Computed values

Formula & Space group & Method & Remark & Result \\
\hline
Eu5Al2Sb6 & Pbam & PBE+U & another spin order may be lower & magnetic moment 35.00 μB per formula unit \\
RbLiSiF6 & F-43m & r2SCAN meta-GGA & - & magnetic moment 0.00 μB/formula unit \\
RbBiTi2O6 & Imm2 & DFT-LDA & - & magnetic moment 0.00 μB per formula unit \\
V6O11 & P-1 & HSE06 hybrid DFT & - & total spin moment 8.00 μB per formula unit \\
Cr2Fe2Zr2Si5 & Ibam & DFT (PBE) & - & net moment per formula unit 0.00 μB \\
Ti2MoTe2S4 & R-3m & r²SCAN+rVV10 & - & net magnetic moment 0.00 μB/formula unit \\
Al5Cr3O12 & P1 & r²SCAN+U & - & magnetic moment per formula unit 9.0 μB \\
Bi6Zr5Se16 & C2/m & rev-vdW-DF2 & - & total spin moment per formula unit 0.00 μB \\